First-principles data

Na$_3$Mg$_2$P$_5$O$_{16}$ (P2/c), at 600 kelvin by r2SCAN -> lattice thermal conductivity κ$_L$ 1.2 W/(m·K), lattice thermal conductivity without isotope scattering 1.2 W/(m·K), κ$_{lat}$ (grain size 100 nm) 1.2 W/(m·K), phonon thermal diffusivity D$_{ph}$ 0.44 mm²/s, ρc_v 2.81 MJ/(m³ K), anharmonic phonon line width in % of frequency (heat-capacity-weighted average) 7.6
V$_{12}$MoGe$_3$ (Pmmm) by r2SCAN -> bandwidth of hyperbolic dispersion 0.00 eV, mean interband ε″ (800–2500 nm) 66
LaYNiPd (Amm2) by r2SCAN -> Pd NQCC (absolute value) 132 MHz, highest ν$_{NQR}$(Pd) 38.0 MHz
BaCaTe2 (C2/m) by r2SCAN+rVV10 -> main component V$_{zz}$ of the EFG tensor at Ba -1.62 ×10²¹ V/m², Ba-site field-gradient asymmetry parameter 0.32, Ba NQCC (absolute value) 9.27 MHz, highest ν$_{NQR}$(Ba) 4.71 MHz, main component V$_{zz}$ of the EFG tensor at Ca 0.35 ×10²¹ V/m², Ca-site field-gradient asymmetry parameter 0.79
RbKPaBr$_6$ (P-31c) by r2SCAN+rVV10 -> magnetic moment at the Pa site 0.97 μB
SrB2S4 (P21/c) by r2SCAN -> pressure coefficient of the band gap dE_g/dP -31.0 meV/GPa, theoretical volume deformation potential of the band gap a$_V$ 1.51 eV, theoretical a$_V$ (lowest direct gap) 1.51 eV, B 48.5 GPa
Sr$_5$MgGa$_4$ (P4/mmm) by r2SCAN -> bandwidth of hyperbolic dispersion 0.00 eV, mean interband ε″ (800–2500 nm) 28
Cu$_2$InGaSe$_4$ (I-4), at 300 kelvin by r2SCAN -> phonon frequency below which 50% of the heat is carried 26 cm^-1, phonon frequency below which 90% of the heat is carried 63 cm^-1
β-Zr$_2$N$_2$S, CB electrons by r2SCAN + SOC (remark: The undoped crystal's own electrons and holes change the coefficient by 10 μV/K or more up to 10¹⁸ per cm³ at 900 K, and the second set's often at heavier doping and lower temperature too. Those values hang on the gap, and on giving electrons and holes the same relaxation time. r2SCAN usually makes a gap too narrow. HSE06 gives these bands a gap of 1.43 eV) -> absolute Seebeck coefficient S(T = 300 K) at doping level N = 1e+18 cm⁻³ -455 uV/K, absolute Seebeck coefficient S(T = 300 K) at doping level N = 1e+19 cm⁻³ -261 uV/K, absolute Seebeck coefficient S(T = 300 K) at doping level N = 1e+20 cm⁻³ -97 uV/K, absolute Seebeck coefficient S(T = 300 K) at doping level N = 1e+21 cm⁻³ -25 uV/K
SiSe$_2$(010) [Ibam] covered by TaAs(101) [I4$_1$md], lattice match 2 by r2SCAN+rVV10 with HSE06 band edges (remark: this method failed a lab check: a barrier's change between two metals on one substrate) -> n-type SBH 0.697 eV, p-type SBH 1.96 eV
Cs5BiMo4O16 (C2/c) by r2SCAN -> mass density 4.78 g cm⁻³
Ca$_2$ScNbO$_6$ (P2$_1$/c), p-type transport by r2SCAN + SOC (remark: The holes are so heavy that they may hop rather than move in bands, which the calculation assumes) -> (PF/τ)_max (300 K) 19 ×10¹⁰ W/(m K² s), (PF/τ)_max (600 K) 25 ×10¹⁰ W/(m K² s), (PF/τ)_max (900 K) 29 ×10¹⁰ W/(m K² s)
Ca$_2$MgWO$_6$ (P2$_1$/c), W-on-Mg antisite defect by r2SCAN with HSE06 band edges -> unpaired electron count at charge +4 0.00, unpaired electron count at charge +3 1, unpaired electron count at charge +2 2, unpaired electron count at charge +1 3, unpaired electron count at charge 0 2, unpaired electron count at charge -1 1
DyOI (P4/nmm) by r2SCAN+rVV10 -> average electron effective mass 1.70 m_e
TaV (P6$_3$/mmc) by r2SCAN -> imaginary dielectric function ε$_2$ (interband only) at 0.5 eV 60, imaginary dielectric function ε$_2$ (interband only) at 0.75 eV 48, imaginary dielectric function ε$_2$ (interband only) at 1 eV 51, imaginary dielectric function ε$_2$ (interband only) at 1.25 eV 49, imaginary dielectric function ε$_2$ (interband only) at 1.5 eV 44, imaginary dielectric function ε$_2$ (interband only) at 2 eV 37
MgZrHg$_2$ (P4/mmm) by r2SCAN -> DOS at the Fermi level (SOC included) 0.53 per eV per atom
Ti5GeSb3 (P63/mcm) by r2SCAN -> mean Bader charge on titanium atoms 1.12 e, mean Bader charge on germanium atoms -1.20 e, mean Bader charge on antimony atoms -1.46 e
C$_{18}$H$_{16}$N$_4$Pt (C2/c) by r2SCAN+rVV10 -> average electron effective mass 6.10 m_e
BaTe (P6$_3$/mmc), pressure: 1.5 GPa by DD-r2SCANH -> theoretical lowest direct bandgap 3.057 eV
Ca$_3$YTi$_4$O$_{12}$ (Pm) by r2SCAN+U -> main component V$_{zz}$ of the EFG tensor at Y -5.29 ×10²¹ V/m², Y-site field-gradient asymmetry parameter 0.14
Ra$_3$Rh$_2$H$_{12}$ (P-3m1) by HSE06 -> theoretical lowest direct bandgap 4.26 eV, theoretical band-gap energy (incl. SOC) 3.98 eV, theoretical minimum vertical band gap in the presence of SOC 4.13 eV
BaLa$_4$Ti$_4$O$_{15}$ (P-3c1) by r2SCAN -> main component V$_{zz}$ of the EFG tensor at Ba 4.37 ×10²¹ V/m², Ba-site field-gradient asymmetry parameter 0.00, Ba NQCC (absolute value) 24.9 MHz, highest ν$_{NQR}$(Ba) 12.5 MHz
Ag$_2$CdSiSe$_4$ (I-4) by G0W0 with spin-orbit coupling -> theoretical band gap 1.83 eV
Li$_2$Ag$_5$Cd$_5$ (C2/m) by r2SCAN -> unscreened plasma frequency ω$_p$ from the r²SCAN functional 7.53 eV, r2SCAN resistivity of a square wire of width 8 nm at 300 K 16.6 μΩ·cm, phonon-limited resistivity at 77 K from the Ziman formula (r2SCAN) 1.29 μΩ·cm, Drude mean free time of electrons at 300 K from the r2SCAN functional 13.6 fs, temperature coefficient of resistivity (TCR) due to electron-phonon scattering at 300 K, calculated with r2SCAN 0.349 % per K, maximum-to-minimum directional resistivity ratio 1.16
Ce2Co3Si5 (Ibam) by r2SCAN -> density of states at the Fermi energy 0.36 per eV per atom
SrCuGaSi2 (I-4m2) by r2SCAN -> CIELAB lightness L* 77, a* (CIELAB colour) -5, b* -3, chroma C* 6
CaZn2(OH)6·2H2O (P21/c) by r2SCAN shifted to the HSE06 gap -> refractive index extrapolated to infinite wavelength 1.56, ε$_∞$ 2.43, refractive index at a wavelength of 589 nm 1.57, birefringence in the long-wavelength limit 0.016, Δn at 589 nm 0.018, constringence 58
ZnInAlTe$_4$ (I-4) by r2SCAN+rVV10 -> energy above the hull (EAH) 1 meV per atom, cohesive energy per atom 3.10 eV per atom, mass density 5.35 g cm⁻³, formation energy per atom including spin-orbit coupling -0.504 eV per atom
Li$_2$CsCl$_3$ (Immm) by PBEsol -> ΔE$_f$ -1.93 eV per atom
RbPtUSe$_3$ (Cmcm) by r2SCAN+rVV10 -> density of states at the Fermi energy 0.43 per eV per atom
Mg6PtAu2 (Immm) by r2SCAN -> theoretical band-gap energy (incl. SOC) 0.00 eV
W2B on 6H-SiC(0001) by r2SCAN with HSE06 band edges (remark: this method failed its lab check) -> n-type SBH 1.01 eV, p-type SBH 1.90 eV